Calculated properties

Ta₅Ga₂P in I4/mcm
functional: derived from our DFT code (r2SCAN) and from the RPA on formation and cohesion (on r2SCAN's orbitals)
absolute difference between the RPA and DFT formation energies: 0.02 eV atom⁻¹

TiMoN2 in P63/mmc
functional: derived from VASP (r2SCAN) and from the RPA on formation and cohesion (on r2SCAN's orbitals)
absolute difference between the RPA and DFT formation energies: 0.14 eV atom⁻¹